Compound & Space group & Functional & Result \\
\hline
Th4PdAu & I422 & r2SCAN & unit cell volume (Z = 2) 326.8 Å³ \\
TiC4 & R-3m & r2SCAN & unit cell volume (hexagonal axes, 15 atoms) 107.9 Å³; volume per atom 7.190 Å³ \\
Rb2N2F & C2/m & PBEsol & unit cell volume (Z = 2) 210.7 Å³ \\
Yb2Ni12P7 & P-6 & PBE+U & unit cell volume (Z = 1) 268.6 Å³ \\